Computed values

With HSE06 + SOC, we obtain for WMoTe$_{4}$ in Cmm2 an electrical conductivity per relaxation time σ/τ of the undoped material at 600 K of 0.00025 ×10¹⁸ per Ω m s and an electrical conductivity per relaxation time σ/τ of the undoped material at 900 K of 0.015 ×10¹⁸ per Ω m s.